Calculated properties

[r2SCAN+U] NaFe2Mo3O12 (P-1): Fe 3d orbital occupancy per atom = 5.8, occupied Fe 3d band centre relative to the VBM = -5.51 eV, Mo 4d orbital occupancy per atom = 3.4, occupied Mo 4d band centre relative to the VBM = -5.70 eV, O 2p orbital occupancy per atom = 4.8, occupied O 2p band centre relative to the VBM = -4.19 eV